LaAg₆Zn₂ in P4/mmm by r2SCAN → nearest neighbours (Zn–Zn) 2.53 Å, nearest neighbours (Ag–Zn) 2.63 Å, nearest neighbours (Ag–Ag) 2.89 Å, nearest neighbours (La–Zn) 3.28 Å
Rh₅ZnIn₄ in P4/mmm by r2SCAN → nearest neighbours (Rh–Zn) 2.66 Å, nearest neighbours (Rh–In) 2.73 Å